r2SCAN predicts that MgZnC in F-43m, cubic (1/1 superlattice) has an atomic volume of 12.0 Å3/atom.
r2SCAN predicts that Ba2BiScO5 in Cmc2_1, orthorhombic has an average QTAIM charge of Ba of 1.54 e, an average QTAIM charge of Bi of 1.76 e, an average QTAIM charge of Sc of 2.01 e and an average QTAIM charge of O of -1.37 e.
r2SCAN predicts that Ti2AuGa2 in P4/mbm, tetragonal has a DOS at the Fermi level (SOC included) of 0.40 per eV per atom.
r2SCAN gives ordered Zr0.75Ti0.25N in Pm-3m, cubic a ΔH_f of -1.89 eV per atom.
r2SCAN gives W2Ga2Al7 in C2/m, monoclinic an atomic volume of 16.0 Å3/atom.
r2SCAN+D3(BJ) gives PtNO2F6 in Cmmm, orthorhombic (pressurized to 4.5 GPa) a lattice constant b of 6.695 Å, a c of 5.396 Å, a calculated density of 5.248 g/cc, a mean distance to the closest neighbouring atom of 1.654 Å, a distance from fluorine to the closest atom in its first coordination shell of 1.876 Å and a longest F bond length in the first coordination shell of 1.893 Å.
r2SCAN+rVV10 gives Pb3O2(SO4) in Cmcm, orthorhombic an electron occupation of the 6s subshell per lead atom of 1.8, a barycentre of the filled part of the Pb 6s band referenced to the valence band edge E_v of -5.71 eV, an electron occupation of the 6p subshell per lead atom of 1.0, a barycentre of the filled part of the Pb 6p band referenced to the valence band edge E_v of -2.97 eV, an electron occupation of the 3p subshell per sulfur atom of 1.2 and a barycentre of the filled part of the S 3p band referenced to the valence band edge E_v of -7.06 eV.
r2SCAN+SOC predicts that TiGeO4 in Cmmm, orthorhombic has an intrinsic S_aa(900 K) of -295 μV/K and a Seebeck coefficient along c at zero doping and T = 900 K of -694 μV/K.
r2SCAN gives Zr3Ir2In3 in P-62m an unscreened intraband plasma energy of 3.39 eV, a lowest principal unscreened plasma frequency of 2.21 eV, a lowest plasmon excitation energy of 14.66 eV, an opaque-surface solar absorptance α_sol of 41 %, a daylight transmittance of a 10 nm film of 18 % and a width of the hyperbolic frequency range of 0.04 eV.
r2SCAN predicts that Y2RhAl8 in P4/mmm, tetragonal has an incompressibility of 93 GPa.
r2SCAN+SOC predicts that conduction electrons in marcasite-type FeSe2 in Pnnm, orthorhombic (remark: The undoped crystal's own electrons and holes change the coefficient by 10 μV/K or more up to 10¹⁸ per cm³ at 600 K and up to 10¹⁹ at 900 K, and the second set's often at heavier doping and lower temperature too. Those values hang on the gap, and on giving electrons and holes the same relaxation time. r2SCAN usually makes a gap too narrow) has a Seebeck coefficient (1e+18 cm⁻³ doping, 600 K) of -729 μV/K, a Seebeck coefficient (1e+19 cm⁻³ doping, 600 K) of -578 μV/K, a Seebeck coefficient (1e+20 cm⁻³ doping, 600 K) of -383 μV/K and a Seebeck coefficient (1e+21 cm⁻³ doping, 600 K) of -209 μV/K.
HSE06 gives ordered HgTe0.5S0.5 in R3m, rhombohedral a calculated electronic band gap E_g with SOC included of 0.00 eV.
r2SCAN predicts that MnRh4Al3 in I4/mmm has a shear elastic modulus of 114 GPa, an E of 289 GPa, a Poisson's ratio (μ) of 0.27, a calculated density of 8.48 g/cc, an inverse volume compressibility of 206 GPa and a universal anisotropy index A^U of 0.03.
HSE06 predicts that OsC4O4Cl2 in P4_2/mnm, tetragonal has a calculated smallest valence-to-conduction band separation at the same k-point of 3.78 eV, a calculated electronic band gap E_g with SOC included of 3.58 eV and a calculated minimum direct band gap with spin-orbit coupling of 3.65 eV.
r2SCAN0 predicts that LiI in Fm-3m, cubic (remark: of the electrons alone, at long wavelengths) has a refractive index (RI) of 1.92 and a refractive index anisotropy (Δn) of 0.000. As measured, LiI (Fm-3m) has a refractive index of 1.96 (298 K, Eu-activated).
HSE06 gives MnSc2CrO6 in P2_1/c, monoclinic a calculated band gap of 3.14 eV.
r2SCAN with hybrid band edges gives the GaN/Ta0.9La0.1O2.4 interface (remark: a learned potential made the glass) a valence-band offset ΔE_v (hole barrier) of 1.131 eV.
r2SCAN predicts that Y4Ni3Si in Pmm2, orthorhombic has an average QTAIM charge of Y of 1.53 e, an average QTAIM charge of Ni of -1.50 e and an average QTAIM charge of Si of -1.63 e.
r2SCAN with HSE06 band edges predicts that interstitial O (O_i) in Sc4In2O9 in P-3c1, trigonal has an E_c − ε(2+/+) of 5.07 eV, an ε(+/0) − E_v of 0.88 eV, an E_c − ε(+/0) of 4.55 eV, an ε(0/2-) − E_v of 2.82 eV and an E_c − ε(0/2-) of 2.61 eV.
r2SCAN predicts that Sc2ZrGa2 in P4/mbm has an incompressibility of 89 GPa.
r2SCAN predicts that Ca2In3Ga in P3m1 has an absorption cross section per unit volume of a small sphere in water from 400 to 700 nm of 9.5 μm²/μm³ and an absorption cross section per unit volume of a small sphere in water from 700 to 1350 nm of 1.6 μm²/μm³.
r2SCAN predicts that BaSrCuGe3 in Fmmm, orthorhombic has an electric field gradient V_zz at Ba of 3.23 ×10²¹ V/m², an EFG asymmetry parameter η at the Ba site of 0.58, a magnitude of C_Q(Ba) of 18.4 MHz, a highest pure quadrupole resonance frequency of barium of 9.70 MHz, an electric field gradient V_zz at Sr of -1.11 ×10²¹ V/m² and an EFG asymmetry parameter η at the Sr site of 0.43.
r2SCAN predicts that FeRh5Pd2 in I4/mmm has a shear elastic modulus of 104 GPa, an E of 272 GPa, a Poisson's ratio (μ) of 0.31, a calculated density of 11.7 g/cc, an inverse volume compressibility of 233 GPa and a universal anisotropy index A^U of 0.72.
r2SCAN+U predicts that Mn5Sn(PO4)6 in P1 has a B/G of 2.61, a longitudinal sound velocity of 7.50 km/s, a shear wave velocity of 3.78 km/s, an average sound speed v_avg of 4.23 km/s, a Debye temperature of 546 K and an amorphous limit of the lattice thermal conductivity of 1.6 W/m·K.
r2SCAN+U+rVV10 predicts that FrNiCl3 in P6_3/mmc, hexagonal has a modulus of the Ni atomic spin moment with SO coupling of 1.67 Bohr magnetons.
r2SCAN gives Co3Pt2Ni3 in R3m a mean density of states in a window of roughly ±0.2 eV centred on E_F of 0.990 states/eV per atom, a spin polarisation near the Fermi level of -70.50 % and a maximum atom-resolved spin moment of 2.042 Bohr magnetons.
HSE06 gives trigonal FeGa2S4(0001) surface (terminated by S over Ga, from the bulk band edges) a surface ionization potential of 5.30 eV.
HSE06+SOC gives p-type carriers in Ge2As2Se5 in P-3m1, trigonal a Seebeck coefficient (1e+18 cm⁻³ doping, 300 K) of 510 μV/K, a Seebeck coefficient (1e+19 cm⁻³ doping, 300 K) of 313 μV/K, a Seebeck coefficient (1e+20 cm⁻³ doping, 300 K) of 128 μV/K and a Seebeck coefficient (1e+21 cm⁻³ doping, 300 K) of 56 μV/K.
r2SCAN predicts that YNiBN in P4/nmm, tetragonal has an incompressibility of 193 GPa.
r2SCAN+U predicts that CsNaMnAs2O6 in P21 has a calculated density of 3.74 g/cc.
r2SCAN gives Sc12Fe6Ga in Im-3, cubic an electric field gradient V_zz at Ga of 0.00 ×10²¹ V/m².
HSE06 predicts that RuGe2 in I4/mcm, tetragonal has a mean density of states in a window of roughly ±0.4 eV centred on E_F of 0.377 states/eV per atom, a polycrystalline shear modulus in the Voigt-Reuss-Hill approximation of 86.17 GPa, a polycrystalline Young's modulus (Hill) of 222.9 GPa, a single-crystal elastic constant C11 of 307.7 GPa, a single-crystal elastic constant C12 of 125.6 GPa and a single-crystal elastic constant C13 of 106.0 GPa.